Simulation summary

r2SCAN run on trigonal PbGe14Si [P3m1, No. 156] finished: unit-cell volume = 378.4 Å³, number of formula units Z = 1
r2SCAN run on cubic Co3Ta3C [Fd-3m, No. 227] finished: unit-cell volume (Z = 16) = 1449 Å³, volume per atom = 12.94 Å³
LDA run on tetragonal AgIn2Sb [P4/mmm, No. 123] finished: unit-cell volume = 91.58 Å³, number of atoms in the cell = 4
r2SCAN run on monoclinic BiScSe3 [P21/m, No. 11] finished: unit-cell volume (Z = 2) = 283.4 Å³
SG4 run on C15 Cr2Hf finished: unit-cell volume = 344.7 Å³, number of formula units Z = 8, volume per atom = 14.36 Å³
r2SCAN run on Ca2Cu2In [Immm] finished: unit-cell volume (Z = 2) = 222.8 Å³
optB88-vdW run on hexagonal BeSiN2 [P-6m2, No. 187] finished: unit-cell volume (Z = 1) = 39.30 Å³, volume per atom = 9.825 Å³
PBEsol run on rhombohedral GeTe finished: unit-cell volume (hexagonal axes, 6 atoms) = 156.7 Å³